Calculated properties

Task: estimate the r2SCAN result for alpha-Ti$_{2}$Be$_{17}$ (remark: metallic, and in good metals electrons carry most of the heat).
Answer: bulk-to-shear modulus ratio 0.83, longitudinal sound velocity v$_{L}$ 11.7 km s⁻¹, transverse elastic wave velocity v$_{t}$ 7.96 km s⁻¹, v$_{m}$ 8.68 km s⁻¹, Debye temperature T$_{D}$ 1254 K and minimum lattice thermal conductivity 3.6 W/(m K)

Task: estimate the r2SCAN result for Ti2Co2Ir2ZnIn (P-4m2) (remark: metallic, and in good metals electrons carry most of the heat).
Answer: bulk-to-shear modulus ratio 2.61, longitudinal sound velocity v$_{L}$ 5.04 km s⁻¹, transverse elastic wave velocity v$_{t}$ 2.54 km s⁻¹, v$_{m}$ 2.85 km s⁻¹, Debye temperature T$_{D}$ 350 K and minimum lattice thermal conductivity 0.96 W/(m K)

Task: estimate the r2SCAN result for monoclinic CrTi$_{6}$S$_{12}$ (C2/m) (remark: metallic, and in good metals electrons carry most of the heat).
Answer: bulk-to-shear modulus ratio 1.27, longitudinal sound velocity v$_{L}$ 5.64 km s⁻¹, transverse elastic wave velocity v$_{t}$ 3.50 km s⁻¹, v$_{m}$ 3.86 km s⁻¹, Debye temperature T$_{D}$ 434 K and minimum lattice thermal conductivity 1.0 W/(m K)

Q: What does r²SCAN+rVV10 give for MnSnSe3 (P21/m) (remark: metallic, and in good metals electrons carry most of the heat)?
A: The bulk-to-shear modulus ratio is 2.06, the longitudinal sound velocity v$_{L}$ is 3.25 km s⁻¹, the transverse elastic wave velocity v$_{t}$ is 1.77 km s⁻¹, the v$_{m}$ is 1.97 km s⁻¹, the Debye temperature T$_{D}$ is 204 K and the minimum lattice thermal conductivity is 0.46 W/(m K).